DFT results

r²SCAN predicts that an electron trapped by its own lattice distortion in ordered Cd0.5Zn0.5S (#115) (remark: no self-trapped carrier was found) has a self-trapping energy EST of 0.00 eV. r²SCAN gives Cu2LaZn (#194) a mean atomic volume of 19 Å³/atom. PET-OMat-S (machine-learned potential) predicts that FeNi4Pd4 (#139) (+1.5% (110) biaxial strain) has a strain energy Es of 3.111 meV/atom and an average in-plane normal stress (+ tensile, − compressive) of 2.475 GPa. r2SCAN+rVV10 with HSE06 band edges gives I4/mcm Nb5Si3(110) on P42/mnm MgF2(100) (remark: this method failed a lab check: a barrier's change between two metals on one substrate) an electron injection barrier of 2.27 eV and a hole injection barrier of 7.36 eV. LDA predicts that CoPt7 (#225) has a mean atomic volume of 14 Å³/atom. r²SCAN predicts that α-BBO (BBO) (T/K = 300) has a median group speed of heat-conducting phonon modes of 2.2 km s⁻¹. r²SCAN predicts that La4Pd2Ru (#12) has an unsigned quadrupole coupling constant (QCC) of Pd of 100 MHz and a highest-frequency Pd NQR line of 27.0 MHz. r2SCAN+rVV10 predicts that a sheet of CrClBr2 (C2/m) (1 layer) has a cleaving energy of 0.2 J/m2. r²SCAN gives Ga2Li3 (#166) a single-crystal elastic constant C11 of 118 GPa, a single-crystal elastic constant C12 of 14.3 GPa, a single-crystal elastic constant C13 of 6.2 GPa, a single-crystal elastic constant C33 of 93.9 GPa, a single-crystal elastic constant C44 of 33.0 GPa and a single-crystal elastic constant C14 of -20.8 GPa. r²SCAN gives CaLaSi3 (Cmcm) an imaginary part of the dielectric constant due to interband transitions at 3 eV of 15 and an imaginary part of the dielectric constant due to interband transitions at 5 eV of 7.4. r2SCAN+rVV10 predicts that PuBr2 (P-3m1) has a computed Eg (with SOC) of 0.00 eV. r²SCAN gives MgS (R3m) (at 600 K) a force from third-order IFCs as % of that from second-order IFCs at classical thermal displacements of 29, a percent of heat-carrying phonon scattering due to four-phonon processes of 23 and a 100 × κC/(κP + κC) of 2.